amorphous Si65Ba35 oxynitride with 55% N / r2SCAN+rVV10 (remark: a learned potential made the glass; this method failed its lab check; its conductivities tend to be low) / AF thermal conductivity at room temperature: 0.583 W/m-K / thermal diffusivity α at room temperature: 0.328 mm²/s
CaGaMnO5Sr [C2, #5], temperature: 300 K / r2SCAN+U / κ_L ∥ a (within one 100 nm grain): 2.4 W/m-K / lattice thermal conductivity along the b axis within a single 100 nm grain: 3.0 W/m-K / c-axis κ_ph within one 100 nm crystallite: 2.7 W/m-K
tungstenite (S2W) [P6_3/mmc, #194], N_S-Ta_W pair / HSE06 (remark: shallow levels aren't counted) / q_max (most positive stable charge): 0 e / most negative thermodynamically stable charge state: -2 e
AlCoFeO4 [P4_122, #91] / r2SCAN+U / largest phonon frequency in the Brillouin zone: 725 cm^-1 / mean phonon frequency: 400 cm^-1 / Debye temp. (from avg. phonon frequency): 768 K / maximum phonon gap: 0 cm^-1 / zero-point energy: 74.5 meV/atom / heat capacity per unit mass at constant volume and 298 K: 0.617 J/(g K)
C2HfWZr [R3m, #160] / SevenNet-0 (machine-learned potential) (remark: without LO-TO splitting) / ω_max(Γ): 554 cm^-1
F6LiRe [R-3, #148] / r2SCAN / energy above hull (E_hull): 0.0 meV/atom / cohesive energy E_c: 4.40 eV/atom / crystallographic density D_x: 5.05 g cm⁻³ / SOC-corrected formation energy: -2.593 eV/atom
IrMnS3 [R-3, #148] / r2SCAN / volume: 17 Å^3/atom
Ca3GaSi3 [Imm2, #44] / r2SCAN / EFG tensor eigenvalue V_zz for Ga: 2.96 ×10²¹ V/m² / Ga quadrupolar asymmetry parameter η_Q: 0.57 / Ga quadrupolar coupling magnitude: 12.2 MHz / highest-frequency Ga NQR line: 6.44 MHz
RbSe3YZn [Cmcm, #63] / r2SCAN+rVV10 / hole effective mass along the a axis: 0.26 m_0 / hole mass parallel to the c-axis: 2.4 m_0 / b-axis hole effective mass: 3.1 m_0
Mg2Sn2AsP3 [C2] / r2SCAN + SOC / S_undoped(900 K): -391 μV K⁻¹
δ-ZrH2 [Fm-3m] / r2SCAN / R(450 nm): 47 % / R(550 nm): 51 % / R(633 nm): 54 % / R(650 nm): 55 %
Ru4AuGa5 [P4/mmm] / r2SCAN / electronic density of states N(E_F) with SO coupling: 0.61 per eV per atom
Ag3AuSeTe [R3, #146], -1.6% biaxial strain parallel to (0001) / HSE06 / a-axis lattice constant: 7.493 Å / c: 8.807 Å / crystallographic density D_x: 8.460 g cm⁻³ / mean nearest-neighbor separation: 2.638 Å / shortest center-to-vertex distance in the Ag coordination polyhedron: 2.745 Å / longest Ag bond length in the first coordination shell: 3.019 Å
Ce2Na3NpS6 [C2/m, #12] / r2SCAN / electron density-of-states effective mass: 1.2 m_0 / effective density of states for electrons at room temperature: 3.2e+19 cm^-3 / separation between the lowest conduction band and the next one of the same spin: 0.10 eV / absolute energy difference between the majority- and minority-spin conduction band edges: 0.33 eV / DOS effective mass m*_DOS (holes): 17 m_0 / VB effective density of states at room temperature: 1.7e+21 cm^-3
As2HfO8Ra [C2/m, #12] / r2SCAN / EFG tensor eigenvalue V_zz for Ra: -23.0 ×10²¹ V/m² / Ra quadrupolar asymmetry parameter η_Q: 0.06 / EFG tensor eigenvalue V_zz for Hf: -13.3 ×10²¹ V/m² / Hf quadrupolar asymmetry parameter η_Q: 0.27 / Hf quadrupolar coupling magnitude: 1085 MHz / highest-frequency Hf NQR line: 231 MHz
La2S3 [R-3c, #167] / PBEsol / compression modulus: 58 GPa